First-principles data

DFT (PBEsol) gives Nd₂CuS₄ (I4/mmm) a volume of the conventional unit cell of 281.6 Å³ and a number of atoms in the cell of 14.

DFT (r2SCAN) gives MgGa9Al2 (P6/mmm) a volume of the conventional unit cell of 214.2 Å³, a number of formula units Z of 1 and a volume per atom of 17.85 Å³.

DFT (r2SCAN) gives VBiO<sub>4</sub> (P2<sub>1</sub>/c, No. 14) a volume of the conventional unit cell (Z = 8) of 595.7 Å³.

r2SCAN+rVV10 predicts that LaZn3Ge (Cmcm) has a volume of the conventional unit cell of 378.8 Å³ and a number of atoms in the cell of 20.

revTPSS predicts that SiO<sub>2</sub> (R32, No. 155) has a volume of the conventional unit cell (hexagonal axes) of 440.3 Å³ and a number of atoms in the cell of 27.

PET-OMat-S (machine-learned potential) predicts that TiAl<sub>4</sub>C<sub>4</sub> (P-3m1, No. 164) has a volume of the conventional unit cell (Z = 2) of 203.0 Å³.

DFT (PBEsol) predicts that WK<sub>2</sub>Cl<sub>6</sub> (Fm-3m, No. 225) has a volume of the conventional unit cell of 907.5 Å³ and a number of formula units Z of 4.

r2SCAN+rVV10 gives Rh3Zn5 (Im-3m) a volume of the conventional unit cell of 210.9 Å³ and a number of atoms in the cell of 16.